DFT results

- W4Ge3 (I4/mmm, no. 139): r2SCAN unit cell volume (14 atoms) 233.2 Å³
- InGa2Al2As5 (I-4m2, no. 119): HSE06 volume of the conventional unit cell 479.7 Å³, number of formula units Z 2
- K5AgO2Te (P4/mmm): HISS unit-cell volume 268.6 Å³, number of formula units Z 1, volume per atom 29.84 Å³
- Sc6In2CN (P4/mmm, no. 123): r2SCAN cell volume (10 atoms) 183.1 Å³, volume per atom 18.31 Å³
- CoAl (P213, no. 198): PBE unit cell volume (Z = 4) 96.81 Å³
- In2SbP (I-42d, no. 122): r2SCAN+rVV10 unit cell volume 474.9 Å³, number of atoms in the cell 16, volume per atom 29.68 Å³
- CuNCO (Cmcm): r2SCAN+D3(BJ) unit-cell volume 196.7 Å³, number of atoms in the cell 16
- Mg5InGa (P4/mmm, no. 123): r2SCAN cell volume V 153.9 Å³, number of atoms in the cell 7
- TiRh2Al3 (P4/mmm, no. 123): PET-OMat-S (machine-learned potential) volume of the conventional unit cell (Z = 1) 86.99 Å³
- Fr2BeSe2 (C2/m): r2SCAN+rVV10 cell volume (Z = 4) 786.8 Å³
- PbO (Pbcm, no. 57): PBE unit cell volume 179.4 Å³, number of atoms in the cell 8
- Ir2CoAl3 (P4/mmm, no. 123): r2SCAN volume of the unit cell 76.61 Å³, number of atoms in the cell 6
- EuZnGeS4 (Fddd): r2SCAN+rVV10 unit-cell volume (Z = 32) 4995 Å³
- CaTeF6 (R3m, no. 160): r2SCAN0 unit cell volume (hexagonal axes, 24 atoms) 433.0 Å³
- Fe7O9 (C2/m, no. 12): r2SCAN+U unit-cell volume 318.7 Å³, number of formula units Z 2
- Sr2Fe3O5 (Cmmm): PBEsol (remark: doubtful) volume of the unit cell (Z = 2) 254.3 Å³
- Sr8CaEuSi6 (I4/m, no. 87): PBE+U unit cell volume 1015 Å³, number of formula units Z 2
- Li4Si2S5O (Cm, no. 8): SevenNet-0 (machine-learned potential) cell volume (Z = 2) 436.0 Å³
- Ir5Se6Br3 (P1, no. 1): r2SCAN+rVV10 conventional cell volume (Z = 1) 302.0 Å³
- BiAl3O6 (R3, no. 146): r2SCAN cell volume (hexagonal axes, 30 atoms) 299.5 Å³
- La2ScPt3Al4 (P-4m2): r2SCAN volume of the conventional unit cell (Z = 1) 205.9 Å³
- Cs2CuVTe4 (Fddd): r2SCAN+rVV10 conventional cell volume 2384 Å³, number of formula units Z 8
- CoPtPb8 (C222, no. 21): PET-OMat-S (machine-learned potential) unit cell volume (Z = 2) 555.5 Å³
- SnPbO3 (R3, no. 146): SevenNet-0 (machine-learned potential) unit-cell volume (hexagonal axes, Z = 6) 577.0 Å³
- LuYAl2O6 (P-3m1): SevenNet-0 (machine-learned potential) cell volume (10 atoms) 117.3 Å³
- Ta3Ag2 (Fmmm, no. 69): r2SCAN cell volume V (Z = 4) 350.7 Å³
- ThRu2B2 (Fddd, no. 70): r2SCAN volume of the conventional unit cell (Z = 8) 594.4 Å³, volume per atom 14.86 Å³
- Ni2Se (P4/nmm): r2SCAN unit-cell volume 77.64 Å³, number of atoms in the cell 6
- LaNb2Si2C (P4/mmm): PBEsol volume of the unit cell (Z = 1) 103.8 Å³
- Sr2In17 (R-3m, no. 166): r2SCAN cell volume V (hexagonal axes) 1579 Å³, number of atoms in the cell 57
- Sc4HfIr5 (P4/mmm, no. 123): r2SCAN unit cell volume 167.9 Å³, number of atoms in the cell 10, volume per atom 16.79 Å³
- face-centered cubic Cu: r2SCAN+rVV10 unit-cell volume (4 atoms) 45.11 Å³, volume per atom 11.28 Å³